{"formula": "trigonal rubidium cadmium iridium chloride (RbCdIrCl₆)", "sg": "P312, trigonal", "xc": "HSE", "volume of the unit cell (Z = 1) [Å³]": 273.0}
{"formula": "tetragonal Li₂O₄SiSr", "sg": "I-42m, tetragonal", "xc": "SCAN", "cell volume V (Z = 2) [Å³]": 177.1}
{"formula": "BeHg3S2Se2", "sg": "Fmm2", "xc": "B3PW91", "cell volume [Å³]": 777.9, "number of formula units Z": 4, "volume per atom [Å³]": 24.31}
{"formula": "trigonal Cd₃SSeTe", "sg": "P3m1, trigonal", "xc": "GGA-PBEsol", "volume of the conventional unit cell [Å³]": 172.9, "number of formula units Z": 1, "volume per atom [Å³]": 28.82}
{"formula": "triclinic strontium calcium titanium oxide (SrCaTi₄O₁₀)", "sg": "P1, triclinic", "xc": "PET-MAD-S 1.6 (machine-learned potential)", "volume of the unit cell (16 atoms) [Å³]": 207.5, "volume per atom [Å³]": 12.97}
{"formula": "orthorhombic As₂K₂Si", "sg": "Ibam, orthorhombic", "xc": "r²SCAN", "conventional cell volume [Å³]": 592.0, "number of atoms in the cell": 20, "volume per atom [Å³]": 29.60}
{"formula": "tetragonal cadmium arsenide (CdAs₂)", "sg": "I4₁22, tetragonal", "xc": "HSE06+D3", "cell volume V (Z = 4) [Å³]": 286.6}
{"formula": "cubic intermetallic TaVMoCu", "sg": "F-43m, cubic", "xc": "vdW-DF2", "unit cell volume [Å³]": 256.7, "number of formula units Z": 4}
{"formula": "cubic Al₃Ti", "xc": "GGA-PBE", "volume of the unit cell (4 atoms) [Å³]": 62.99}
{"formula": "GeS2", "sg": "P63mc", "xc": "vdW-DF-cx", "unit cell volume [Å³]": 117.1, "number of formula units Z": 2}
{"formula": "A15 AlV₃", "xc": "GGA-PBEsol", "unit cell volume [Å³]": 107.3, "number of atoms in the cell": 8}
{"formula": "monoclinic magnesium sulfide (MgS)", "sg": "Cm, monoclinic", "xc": "GGA-PBEsol", "cell volume [Å³]": 270.4, "number of atoms in the cell": 12}
{"formula": "CdGe5Te6", "sg": "P3m1", "xc": "r2SCAN+D4", "unit cell volume [Å³]": 337.7, "number of atoms in the cell": 12}
{"formula": "tetragonal intermetallic Hf₃RuCu₂", "sg": "P4/mmm, tetragonal", "xc": "GGA-PBEsol", "conventional cell volume [Å³]": 98.27, "number of formula units Z": 1}
{"formula": "rhombohedral scandium strontium tin oxide (Sc₂SrSnO₆)", "sg": "R3, rhombohedral", "xc": "SevenNet-0 (machine-learned potential)", "unit cell volume (hexagonal axes, 30 atoms) [Å³]": 399.8, "volume per atom [Å³]": 13.33}
{"formula": "tetragonal GeS₂Sr", "sg": "P4/mmm, tetragonal", "xc": "LAK", "cell volume V [Å³]": 100.9, "number of formula units Z": 1, "volume per atom [Å³]": 25.23}
{"formula": "orthorhombic indium selenide (InSe)", "sg": "Pnnm, orthorhombic", "xc": "PET-OMat-S (machine-learned potential)", "unit-cell volume (8 atoms) [Å³]": 232.0}
{"formula": "monoclinic mercury manganese tantalum selenide (Hg₂MnTa₂Se₆)", "sg": "C2/m, monoclinic", "xc": "r2SCAN+rVV10", "cell volume (22 atoms) [Å³]": 576.4}
{"formula": "monoclinic AgPS₃", "sg": "C2/m, monoclinic", "xc": "PET-OMat-S (machine-learned potential)", "unit cell volume (20 atoms) [Å³]": 498.5}
{"formula": "TlNaI2", "sg": "P4/mmm", "xc": "revPBE", "unit-cell volume [Å³]": 155.7, "number of formula units Z": 1}
{"formula": "orthorhombic molybdenum tungsten nitride (Mo₂WN₆)", "sg": "C222, orthorhombic", "xc": "GGA-PBEsol", "volume of the unit cell (18 atoms) [Å³]": 371.5}
{"formula": "hexagonal manganese nitride (Mn₂N)", "sg": "P6₃/mmc, hexagonal", "xc": "r²SCAN", "volume of the conventional unit cell [Å³]": 51.53, "number of formula units Z": 2}
{"formula": "cubic cesium protactinium uranium oxide (Cs₂PaUO₆)", "sg": "Fm-3m, cubic", "xc": "r2SCAN+U", "volume of the unit cell [Å³]": 686.0, "number of atoms in the cell": 40}
{"formula": "orthorhombic silver indium tin selenide (AgInSnSe₄)", "sg": "Imma, orthorhombic", "xc": "r2SCAN+rVV10", "unit cell volume [Å³]": 720.7, "number of atoms in the cell": 28}